Task: estimate the OFR2 result for Cu2CdGeSe2Te2 (No. 42) (remark: doubtful: it includes the strain energy of another functional's geometry).
Answer: formation energy -0.26 eV/atom